Simulation summary

## Y2NiP2 (P63/mmc)
anisotropic Eliashberg theory in r2SCAN results
superconducting transition temperature from anisotropic Eliashberg theory in r2SCAN, including any correction for spin-orbit coupling: 0.0 K